Calculated properties

compound, symmetry, method, result
AlNi4Hf, "F-43m, No. 216", r²SCAN, hull distance 75 meV atom⁻¹; atomization energy per atom 5.25 eV per atom; DOS at EF 0.61 per eV per atom; band-structure Sommerfeld coefficient γ_band 8.58 mJ/(mol K²); ρ 9.69 g/cc; formation energy per atom including spin-orbit coupling -0.485 eV per atom
Sn2Cu4Zr3, "P-62m, No. 189", r²SCAN, hull distance 66 meV atom⁻¹; atomization energy per atom 4.66 eV per atom; DOS at EF 0.44 per eV per atom; band-structure Sommerfeld coefficient γ_band 9.36 mJ/(mol K²); ρ 7.99 g/cc; formation energy per atom including spin-orbit coupling -0.314 eV per atom
LaRhBi3, Pbcm, r2SCAN+rVV10, hull distance 31 meV atom⁻¹; atomization energy per atom 4.17 eV per atom; DOS at EF 0.48 per eV per atom; band-structure Sommerfeld coefficient γ_band 5.65 mJ/(mol K²); ρ 10.64 g/cc; formation energy per atom including spin-orbit coupling -0.604 eV per atom
melilite-type MnSr2Ge2O7, -, r2SCAN+U, CV at 50 K 58 J/(mol K); CV at 100 K 121 J/(mol K); CV at 200 K 193 J/(mol K); CV at 298 K 233 J/(mol K); CV at 600 K 277 J/(mol K); CV at 1000 K 290 J/(mol K)
InPt2GdSi, "P4/nmm, No. 129", r²SCAN, hull distance 0.0 meV atom⁻¹; atomization energy per atom 5.54 eV per atom; DOS at EF 0.56 per eV per atom; band-structure Sommerfeld coefficient γ_band 6.65 mJ/(mol K²); ρ 11.89 g/cc; formation energy per atom including spin-orbit coupling -1.033 eV per atom
CaZn3Ge2, C2/m, r²SCAN, hull distance 82 meV atom⁻¹; atomization energy per atom 2.64 eV per atom; DOS at EF 0.19 per eV per atom; band-structure Sommerfeld coefficient γ_band 2.70 mJ/(mol K²); ρ 5.66 g/cc
Mo3Ta2, "P4/mmm, No. 123", r²SCAN, hull distance 21 meV atom⁻¹; atomization energy per atom 6.74 eV per atom; DOS at EF 0.47 per eV per atom; band-structure Sommerfeld coefficient γ_band 5.55 mJ/(mol K²); ρ 13.13 g/cc; formation energy per atom including spin-orbit coupling -0.184 eV per atom
CoTi4Te8, C2/m, r2SCAN+rVV10, hull distance 28 meV atom⁻¹; atomization energy per atom 4.18 eV per atom; DOS at EF 0.47 per eV per atom; band-structure Sommerfeld coefficient γ_band 14.3 mJ/(mol K²); ρ 6.55 g/cc; formation energy per atom including spin-orbit coupling -0.734 eV per atom
CaCoIn6, P4/mmm, r²SCAN, hull distance 76 meV atom⁻¹; atomization energy per atom 2.80 eV per atom; DOS at EF 0.46 per eV per atom; band-structure Sommerfeld coefficient γ_band 8.64 mJ/(mol K²); ρ 6.74 g/cc
Ge3Si, "P-4m2, No. 115", r²SCAN, average atomic volume at 300 K 22.19 Å³/atom; density ρ at T = 300 K 4.60 g/cc; static bulk modulus B0 78 GPa; modulus of hydrostatic compression at a temperature of 0 K 77 GPa; modulus of hydrostatic compression at a temperature of 300 K 76 GPa; heat capacity Cp at 300 K 89.2 J/(mol K)
CuZrGeAs, "P4/nmm, No. 129", r²SCAN, CV at 50 K 24.8 J/(mol K); CV at 100 K 63.6 J/(mol K); CV at 200 K 88.0 J/(mol K); CV at 298 K 94.4 J/(mol K); CV at 600 K 98.4 J/(mol K); CV at 1000 K 99.2 J/(mol K)
Al2Co15Pr2, "R-3m, No. 166", r²SCAN, hull distance 61 meV atom⁻¹; DOS at EF 0.67 per eV per atom; band-structure Sommerfeld coefficient γ_band 30.0 mJ/(mol K²); ρ 8.02 g/cc; total magnetic moment without the 4f contribution 23.59 μB per formula unit